Computed values

compound	space group	method	result
MoNb9O25	C2	r2SCAN+U	formation energy relative to the convex hull 15 meV atom⁻¹; total density of states (TDOS) at E_F 0.16 per eV per atom; bare Sommerfeld coefficient 12.9 mJ/(mol K²); density ρ 4.58 g/cc
InAu5Pd2Ca2	P4/mbm	r2SCAN meta-GGA	formation energy relative to the convex hull 65 meV atom⁻¹; cohesive energy (E_coh) 3.77 eV atom⁻¹; total density of states (TDOS) at E_F 0.29 per eV per atom; bare Sommerfeld coefficient 6.8 mJ/(mol K²); density ρ 11.68 g/cc; ΔH_f (incl. SOC) -0.587 eV atom⁻¹
Hf3MnAl3Si2	P-62m	r2SCAN meta-GGA	formation energy relative to the convex hull 94 meV atom⁻¹; cohesive energy (E_coh) 5.25 eV atom⁻¹; total density of states (TDOS) at E_F 0.39 per eV per atom; bare Sommerfeld coefficient 8.37 mJ/(mol K²); density ρ 8.27 g/cc; ΔH_f (incl. SOC) -0.533 eV atom⁻¹
Ti4LiS8	C2/m	r2SCAN meta-GGA	formation energy relative to the convex hull 0.0 meV atom⁻¹; cohesive energy (E_coh) 4.94 eV atom⁻¹; total density of states (TDOS) at E_F 0.41 per eV per atom; bare Sommerfeld coefficient 12.7 mJ/(mol K²); density ρ 3.01 g/cc
TiPd2Pt	P4/mmm	r2SCAN meta-GGA	formation energy relative to the convex hull 12 meV atom⁻¹; cohesive energy (E_coh) 5.40 eV atom⁻¹; total density of states (TDOS) at E_F 0.22 per eV per atom; bare Sommerfeld coefficient 2.08 mJ/(mol K²); density ρ 12.75 g/cc; ΔH_f (incl. SOC) -0.754 eV atom⁻¹
Sn2Pd6P	P-62m	r2SCAN meta-GGA	formation energy relative to the convex hull 4 meV atom⁻¹; cohesive energy (E_coh) 4.37 eV atom⁻¹; total density of states (TDOS) at E_F 0.19 per eV per atom; bare Sommerfeld coefficient 3.96 mJ/(mol K²); density ρ 10.41 g/cc; ΔH_f (incl. SOC) -0.532 eV atom⁻¹
PdFe3	P4/mmm	r2SCAN meta-GGA	formation energy relative to the convex hull 22 meV atom⁻¹; cohesive energy (E_coh) 4.57 eV atom⁻¹; total density of states (TDOS) at E_F 0.76 per eV per atom; bare Sommerfeld coefficient 7.16 mJ/(mol K²); density ρ 8.88 g/cc
Ga3Zn4Ba2Ge	P-4m2	r2SCAN meta-GGA	formation energy relative to the convex hull 67 meV atom⁻¹; cohesive energy (E_coh) 2.61 eV atom⁻¹; total density of states (TDOS) at E_F 0.45 per eV per atom; bare Sommerfeld coefficient 10.5 mJ/(mol K²); density ρ 6.20 g/cc
Al2Ru3Ge	Cmmm	r2SCAN meta-GGA	formation energy relative to the convex hull 0.0 meV atom⁻¹; cohesive energy (E_coh) 5.59 eV atom⁻¹; total density of states (TDOS) at E_F 0.60 per eV per atom; bare Sommerfeld coefficient 8.52 mJ/(mol K²); density ρ 8.96 g/cc
Eu2ZnVO2Se2	P3m1	r2SCAN meta-GGA	formation energy relative to the convex hull 238 meV atom⁻¹; cohesive energy (E_coh) 4.66 eV atom⁻¹; total density of states (TDOS) at E_F 0.37 per eV per atom; bare Sommerfeld coefficient 6.96 mJ/(mol K²); density ρ 6.33 g/cc
Sn4In2PdSr2	I4/mmm	r2SCAN meta-GGA	formation energy relative to the convex hull 108 meV atom⁻¹; cohesive energy (E_coh) 3.29 eV atom⁻¹; total density of states (TDOS) at E_F 0.40 per eV per atom; bare Sommerfeld coefficient 8.55 mJ/(mol K²); density ρ 6.67 g/cc; ΔH_f (incl. SOC) -0.458 eV atom⁻¹
Pt6Rh2Fe	P42/mnm	r2SCAN meta-GGA	formation energy relative to the convex hull 2 meV atom⁻¹; cohesive energy (E_coh) 5.67 eV atom⁻¹; total density of states (TDOS) at E_F 0.83 per eV per atom; bare Sommerfeld coefficient 17.55 mJ/(mol K²); density ρ 18.01 g/cc; ΔH_f (incl. SOC) -0.149 eV atom⁻¹
PdCoLaSb2	P4/nmm	r2SCAN meta-GGA	formation energy relative to the convex hull 34 meV atom⁻¹; cohesive energy (E_coh) 4.34 eV atom⁻¹; total density of states (TDOS) at E_F 0.39 per eV per atom; bare Sommerfeld coefficient 4.65 mJ/(mol K²); density ρ 8.65 g/cc; ΔH_f (incl. SOC) -0.766 eV atom⁻¹
La2Au	C2/m	r2SCAN meta-GGA	formation energy relative to the convex hull 46 meV atom⁻¹; cohesive energy (E_coh) 4.35 eV atom⁻¹; total density of states (TDOS) at E_F 0.83 per eV per atom; bare Sommerfeld coefficient 5.85 mJ/(mol K²); density ρ 8.59 g/cc; ΔH_f (incl. SOC) -0.603 eV atom⁻¹
Zn8Pd3	C2/m	r2SCAN meta-GGA	formation energy relative to the convex hull 7 meV atom⁻¹; cohesive energy (E_coh) 2.58 eV atom⁻¹; total density of states (TDOS) at E_F 0.24 per eV per atom; bare Sommerfeld coefficient 6.3 mJ/(mol K²); density ρ 9.14 g/cc
ZnCo3Zr3	Cmcm	r2SCAN meta-GGA	formation energy relative to the convex hull 82 meV atom⁻¹; cohesive energy (E_coh) 4.91 eV atom⁻¹; total density of states (TDOS) at E_F 0.62 per eV per atom; bare Sommerfeld coefficient 10.15 mJ/(mol K²); density ρ 7.76 g/cc
AgCrTi	P4/nmm	r2SCAN meta-GGA	formation energy relative to the convex hull 46 meV atom⁻¹; cohesive energy (E_coh) 3.67 eV atom⁻¹; total density of states (TDOS) at E_F 0.29 per eV per atom; bare Sommerfeld coefficient 2.04 mJ/(mol K²); density ρ 7.32 g/cc
AlAu3Cu4	Immm	r2SCAN meta-GGA	formation energy relative to the convex hull 14 meV atom⁻¹; cohesive energy (E_coh) 3.82 eV atom⁻¹; total density of states (TDOS) at E_F 0.24 per eV per atom; bare Sommerfeld coefficient 4.48 mJ/(mol K²); density ρ 12.84 g/cc; ΔH_f (incl. SOC) -0.154 eV atom⁻¹
CuRu2La2	C2/c	r2SCAN meta-GGA	formation energy relative to the convex hull 77 meV atom⁻¹; cohesive energy (E_coh) 5.00 eV atom⁻¹; total density of states (TDOS) at E_F 0.58 per eV per atom; bare Sommerfeld coefficient 6.85 mJ/(mol K²); density ρ 8.51 g/cc
InCu2LaGe	P4/nmm	r2SCAN meta-GGA	formation energy relative to the convex hull 0.0 meV atom⁻¹; cohesive energy (E_coh) 4.14 eV atom⁻¹; total density of states (TDOS) at E_F 0.38 per eV per atom; bare Sommerfeld coefficient 4.40 mJ/(mol K²); density ρ 7.70 g/cc
PdAu14As	Amm2	r2SCAN meta-GGA	formation energy relative to the convex hull 74 meV atom⁻¹; cohesive energy (E_coh) 3.40 eV atom⁻¹; total density of states (TDOS) at E_F 0.35 per eV per atom; bare Sommerfeld coefficient 13.1 mJ/(mol K²); density ρ 17.48 g/cc; ΔH_f (incl. SOC) 0.030 eV atom⁻¹
Al3Ta4Hf2C3	C2/c	r2SCAN meta-GGA	formation energy relative to the convex hull 5 meV atom⁻¹; cohesive energy (E_coh) 7.20 eV atom⁻¹; total density of states (TDOS) at E_F 0.30 per eV per atom; bare Sommerfeld coefficient 8.5 mJ/(mol K²); density ρ 11.12 g/cc; ΔH_f (incl. SOC) -0.690 eV atom⁻¹
InRh2CoSc4	R-3m	r2SCAN meta-GGA	formation energy relative to the convex hull 87 meV atom⁻¹; cohesive energy (E_coh) 4.95 eV atom⁻¹; total density of states (TDOS) at E_F 0.39 per eV per atom; bare Sommerfeld coefficient 7.28 mJ/(mol K²); density ρ 6.52 g/cc
GaCoMg2	P63/mmc	r2SCAN meta-GGA	formation energy relative to the convex hull 119 meV atom⁻¹; cohesive energy (E_coh) 2.78 eV atom⁻¹; total density of states (TDOS) at E_F 0.53 per eV per atom; bare Sommerfeld coefficient 4.96 mJ/(mol K²); density ρ 4.41 g/cc
Au3IrNb12	Pmmm	r2SCAN meta-GGA	formation energy relative to the convex hull 5 meV atom⁻¹; cohesive energy (E_coh) 6.13 eV atom⁻¹; total density of states (TDOS) at E_F 1.24 per eV per atom; bare Sommerfeld coefficient 46.9 mJ/(mol K²); density ρ 11.21 g/cc; ΔH_f (incl. SOC) -0.246 eV atom⁻¹
NiPdO	P4/mmm	r2SCAN meta-GGA	formation energy relative to the convex hull 341 meV atom⁻¹; cohesive energy (E_coh) 4.30 eV atom⁻¹; total density of states (TDOS) at E_F 0.40 per eV per atom; bare Sommerfeld coefficient 2.82 mJ/(mol K²); density ρ 8.67 g/cc
Zr3Y5N8	R-3m	r2SCAN meta-GGA	formation energy relative to the convex hull 4 meV atom⁻¹; cohesive energy (E_coh) 6.72 eV atom⁻¹; total density of states (TDOS) at E_F 0.21 per eV per atom; bare Sommerfeld coefficient 8.2 mJ/(mol K²); density ρ 6.39 g/cc
La2AuZn7	P-4m2	r2SCAN meta-GGA	formation energy relative to the convex hull 33 meV atom⁻¹; cohesive energy (E_coh) 2.57 eV atom⁻¹; total density of states (TDOS) at E_F 0.78 per eV per atom; bare Sommerfeld coefficient 18.4 mJ/(mol K²); density ρ 7.87 g/cc; ΔH_f (incl. SOC) -0.423 eV atom⁻¹
CuY2	Pnma	r2SCAN meta-GGA	formation energy relative to the convex hull 3 meV atom⁻¹; cohesive energy (E_coh) 4.20 eV atom⁻¹; total density of states (TDOS) at E_F 0.80 per eV per atom; bare Sommerfeld coefficient 5.67 mJ/(mol K²); density ρ 5.39 g/cc
Al2ZrGe	I4/mmm	r2SCAN meta-GGA	formation energy relative to the convex hull 36 meV atom⁻¹; cohesive energy (E_coh) 4.66 eV atom⁻¹; total density of states (TDOS) at E_F 0.40 per eV per atom; bare Sommerfeld coefficient 3.80 mJ/(mol K²); density ρ 5.23 g/cc
Pd12Ca2Si7	P-3	r2SCAN meta-GGA	formation energy relative to the convex hull 0.0 meV atom⁻¹; cohesive energy (E_coh) 4.86 eV atom⁻¹; total density of states (TDOS) at E_F 0.33 per eV per atom; bare Sommerfeld coefficient 16.2 mJ/(mol K²); density ρ 7.86 g/cc
CoMnCaGe2	I-4m2	r2SCAN meta-GGA	formation energy relative to the convex hull 48 meV atom⁻¹; cohesive energy (E_coh) 3.98 eV atom⁻¹; total density of states (TDOS) at E_F 0.32 per eV per atom; bare Sommerfeld coefficient 3.85 mJ/(mol K²); density ρ 5.74 g/cc